Simulation summary

Q: What does hybrid DFT (HSE06) give for C18H15Br2NO2 (space group Pc)?
A: The calculated VBM–CBM gap is 3.0 eV.

Task: estimate the TM result for CrHf2N4Nb (space group No. 119).
Answer: calculated VBM–CBM gap 0.0 eV

Q: What does hybrid DFT (HSE06) give for BiRbSe2 (space group No. 166)?
A: The calculated VBM–CBM gap is 1.7 eV.

Q: What does hybrid DFT (HSE06) give for Al5Cs3Ga4 (space group No. 119)?
A: The calculated VBM–CBM gap is 0.3 eV.